Simulation summary

BaAg4Al (P-6m2) | r2SCAN meta-GGA | electric field gradient V$_{zz}$ at Ba 11.9 ×10²¹ V/m² | (V$_{xx}$ − V$_{yy}$)/V$_{zz}$ at the Ba site 0.00 | modulus of the barium nuclear quadrupole coupling e²Qq/h 67.7 MHz | highest nuclear quadrupole resonance frequency of barium 33.8 MHz | electric field gradient V$_{zz}$ at Al -0.83 ×10²¹ V/m² | (V$_{xx}$ − V$_{yy}$)/V$_{zz}$ at the Al site 0.00
Ge1 O2 (Ibam, No. 72), at 6 GPa | DFT-LDA (remark: doubtful: it relaxed to a cell whose proportions differ from the given one's by over 8%) | lowest optical phonon frequency at Γ (imaginary shown as negative) 130.2 cm-1
Al1 Be1 Na3 O8 Si2 (P2$_{1}$2$_{1}$2, No. 18) | r2SCAN meta-GGA | frequency-pressure slope of the highest phonon mode 5.0 cm-1/GPa | −d ln ω$_{max}$/d ln V 0.36 | minimum mode Grüneisen parameter for frequencies at or above 50 cm-1 -0.5 | elastic bulk modulus 80 GPa
Hg1 P2 Rb4 S8 (P$\bar{1}$, No. 2) | r2SCAN+rVV10 | hull distance 0.0 meV/atom | cohesive energy 3.34 eV/atom | calculated density 3.43 g/cc | E$_{form}$ (SOC) -0.959 eV/atom
Al1 Cu1 Pd2 (I4/mmm, No. 139) | r2SCAN meta-GGA | modulus of rigidity 65.0 GPa | elastic modulus (E) 174 GPa | Poisson's ratio ν 0.34 | calculated density 9.28 g/cc | B 177 GPa | elastic anisotropy index Aᵁ 1.4
SrCd2As2 (P-3m1) | r2SCAN+rVV10 | mean phonon frequency ⟨ω⟩ for Sr atoms 110 cm-1 | mean phonon frequency ⟨ω⟩ for Cd atoms 96 cm-1 | mean phonon frequency ⟨ω⟩ for As atoms 149 cm-1
La1 O6 Y3 (C2, No. 5) | r2SCAN meta-GGA | Fröhlich polaron constant α of conduction electrons 2.11 | polaron binding energy E$_{pol}$ (electron) 152 meV | e⁻ polaron eff. mass 0.94 m_0 | Fröhlich polaron coupling constant for holes 6.58 | averaged LO-phonon energy E$_{LO}$ 70 meV
Na3 Se6 Sn2 Ta1 (C2/m, No. 12) | r2SCAN+rVV10 | formation energy -0.9 eV/atom